{"compound": "InGa₄P₃As₂", "space_group": "R3m, rhombohedral", "method": "GFN1-xTB (tight binding)", "volume of the conventional unit cell (hexagonal axes) [Å³]": 702.6, "number of atoms in the cell": 30}
{"compound": "ramsdellite TiO2", "space_group": "Pnma", "method": "MACE-MPA-0+D3(BJ) (machine-learned potential)", "unit cell volume (12 atoms) [Å³]": 134.9}